Simulation summary

DFT (PBE) predicts that ordered GaAs0.75P0.25 (space group #215) has an energy of mixing from GaP and GaAs in the F-43m structure of 6.755 meV/atom.